Computed values

When H in an interstitial position in monoclinic Ba2GeAs2 (P2_1/c) is calculated with r2SCAN, against HSE06's band edges, the defect's donor level, below the conduction-band bottom is 0.51 eV, the defect's deepest level, from the nearer band edge is 0.40 eV, the defect's acceptor level, above the valence-band top is 0.58 eV and the formation energy of interstitial H⁺ at the valence-band top is 0.92 eV.
We ran r2SCAN+rVV10, against HSE06's band edges on H in an interstitial position in molybdenite (MoS2) (P6_3/mmc) and found that its defect's donor level, below the conduction-band bottom is 0.48 eV, its defect's deepest level, from the nearer band edge is 0.48 eV and its formation energy of interstitial H⁺ at the valence-band top is 1.26 eV.